r2SCAN with HSE06 band edges predicts that N on Ge's site in MgGeN2 [Cm] (site 2a at 0.5 0 0.51, in equilibrium with the phases into which the crystal would decompose) has a ΔHf (EF = E_VBM + Eg/2) of 6.23 eV.

r2SCAN with HSE06 band edges predicts that Ho on Ga's site in Ga3AlP4 [P-43m] (in the growth that favours it most) has a ΔHf (EF = E_VBM + Eg/2) of 2.37 eV.

r2SCAN with HSE06 band edges gives a F(S) center in Mg1 S1 Se1 Zn1 [No. 160] (in the growth limit that most favours this defect) (remark: further charges may be stable) a ΔHf (EF = E_VBM + Eg/2) of 1.23 eV.

r2SCAN with HSE06 band edges gives a V(Be) center in Be1 S4 Zn3 [No. 121] (in the growth limit that most favours this defect) (remark: further charges may be stable) a ΔHf (EF = E_VBM + Eg/2) of 0.75 eV.

r2SCAN with HSE06 band edges predicts that P vacancy in Ca3InP3 [Pnma] (site 4c at 0.25 0.25 0.63, in the growth that favours it most) (remark: further charges may be stable) has a ΔHf (EF = E_VBM + Eg/2) of 1.08 eV.

r2SCAN with HSE06 band edges predicts that a Dy(Sc) center in cubic Sc2O3 [No. 206] (24d (0.29, 0, 0.25), at the defect's most favourable chemical potentials) has a ΔHf (EF = E_VBM + Eg/2) of 0.41 eV.

r2SCAN with HSE06 band edges gives Te on As's site in ZnAs [Pbca] (in the growth that favours it most) (remark: further charges may be stable) a ΔHf (EF = E_VBM + Eg/2) of 1.17 eV.

r2SCAN with HSE06 band edges gives Li on Ca's site in CaZnO2 [Pna21] (in the growth that favours it most) (remark: further charges may be stable) a ΔHf (EF = E_VBM + Eg/2) of 0.05 eV.